Compound  Symmetry  System  Method  Result
Zr3Co  I-42m  -  DFT-r2SCAN  electrons per atom (filled shells, Zr 4d) 3.1; band centre from the Fermi level (filled shells, Zr 4d) -1.60 eV; electrons per atom (filled shells, Co 3d) 7.9; band centre from the Fermi level (filled shells, Co 3d) -1.97 eV
Cs3LaNp2Te6  C2/m  -  r²SCAN+rVV10  field gradient Vzz (La) 2.35 ×10²¹ V/m²; field gradient's asymmetry (La) 0.17; quadrupole coupling size (La) 11.7 MHz; highest NQR line (La) 2.50 MHz
AuAlZn  P4/nmm  superlattice period 1 + 1  rSCAN  formation energy -0.30 eV/atom
Mg3RuPd2InGa2  Amm2  -  DFT-HSE06  formation energy -0.54 eV/atom